Calculated properties

[r2SCAN] Mg3Cu8In (P3m1): elastic stiffness constant C11 = 165 GPa, elastic stiffness constant C12 = 88.8 GPa, elastic stiffness constant C13 = 72.6 GPa, elastic stiffness constant C33 = 184 GPa, elastic stiffness constant C44 = 32.3 GPa, elastic stiffness constant C14 = -0.9 GPa
[r²SCAN+rVV10] C₁₆H₁₀F₁₀KNO (P-1, No. 2): average Bader volume of K = 19.2 Å^3, average Bader volume of C = 8.5 Å^3, average Bader volume of O = 13.3 Å^3, average Bader volume of N = 13.6 Å^3, average Bader volume of H = 6.8 Å^3, average Bader volume of F = 15.2 Å^3